{"formula": "FeH2I5", "sg": "P21/m, monoclinic", "xc": "r²SCAN+U+rVV10", "T_MFA [K]": 192, "Curie–Weiss θ [K]": -241, "magnon energy bandwidth [meV]": 19, "maximum magnon propagation speed [km/s]": 11}
{"formula": "strontium cobalt silicide (SrCoSi2)", "sg": "R-3m, rhombohedral", "xc": "r2SCAN", "T_MFA [K]": 430, "Curie–Weiss θ [K]": 430}